Q: What does DFT (r2SCAN) give for ZrSi2O6 (C2/c)?
A: The ΔE_hull is 58 meV/atom, the atomization energy per atom is 6.79 eV per atom and the crystal density is 3.50 g/cm^3.

Q: What does r2SCAN+rVV10 give for ordered YSi0.75Ge0.25 (Cm)?
A: The electronic DOS in a window of about ±0.2 eV centered on the Fermi energy is 0.460 states/eV per atom.

Q: What does r2SCAN+rVV10 with HSE06 band edges give for Hg_Se in ordered Mg0.25Hg0.75Se (P-43m)?
A: The (+1/+2) CTL above the VBM is 0.75 eV, the (+1/+2) CTL below the CBM is 0.01 eV, the (0/+1) CTL above the VBM is 0.76 eV and the (0/+1) CTL below the CBM is 0.00 eV.

Q: What does DFT (r2SCAN) give for Sc3Bi2Ca3S4 (P-3m1)?
A: The crystal density is 4.75 g/cm^3, the signed distance to the hull of all other phases (positive above) is 58 meV/atom, the atomization energy per atom is 4.70 eV per atom and the density of states at the Fermi energy is 0.26 per eV per atom.

Task: estimate the r2SCAN+rVV10 with HSE06 band edges result for LaCrO3(100)/TmOI(001) (remark: 4f levels left out).
Answer: valence-band edge of the film above that of the substrate 0.49 eV and conduction-band edge of the film above that of the substrate 0.88 eV

Task: estimate the DFT (r2SCAN) result for TbBS3 (Pna2_1) (at T = 300 K).
Answer: κ_lat (a axis) 2.2 W/(m·K), lattice contribution to the b-axis thermal conductivity 1.7 W/(m·K) and κL along c 2.1 W/(m·K)

Task: estimate the r2SCAN with HSE06 band edges result for the CdZnTe2(110)–Tm interface (remark: this method failed a lab check: a barrier's change between two contacts on one III–V crystal; this method failed a lab check: a barrier's change between two nitrides or other such compounds on Si or Ge; 4f levels left out).
Answer: Schottky barrier height for electrons -0.000736 eV and Schottky barrier height for holes 1.48 eV

Q: What does DFT (r2SCAN) give for NaZn(OH)3 (P42bc)?
A: The modulus of the zinc nuclear quadrupole coupling e²Qq/h is 10.2 MHz and the highest ν_NQR(Zn) is 2.72 MHz.

Q: What does MACE-MPA-0 (machine-learned potential) give for Ni3TaSi5 (Imm2) (remark: without LO-TO splitting)?
A: The top zone-centre optical mode is 334 cm⁻¹.

Task: estimate the DFT (r2SCAN) result for Ga4Rh4La3 (I-43m).
Answer: plasma frequency 3.12 eV, square root of the mean-square Fermi velocity 3.44 ×10⁵ m/s and product of electrical resistivity ρ and carrier mean free path λ 18.8 ×10⁻¹⁶ Ω m²

Q: What does DFT (r2SCAN) give for the 119Sn Mössbauer spectrum of Ce3Pb3Sn4 (Cmmm)?
A: The mean isomer shift δ with respect to CaSnO3 or SnO2 is 2.28 mm/s.

Task: estimate the DFT (LDA) result for VCdBr4 (C2/m) (remark: doubtful: it includes the strain energy of another functional's geometry).
Answer: formation energy -1.0 eV per atom

Q: What does MACE-MPA-0 (machine-learned potential) give for Cd3Zn2Se3Te2 (R3m) (at 4 GPa)?
A: The V/N is 22 Å³/atom.

Q: What does DFT (r2SCAN) give for ZnCo2Hf3 (P4/mmm)?
A: The N(EF) is 0.35 per eV per atom.

Task: estimate the DFT (r2SCAN) result for Rh2Zr (Pnma).
Answer: mean imaginary part of the interband dielectric function from 800 to 2500 nm 48

Task: estimate the DFT (r2SCAN) result for the Ga2AsP(110)–TiSi interface.
Answer: interface energy 1.30 J/m²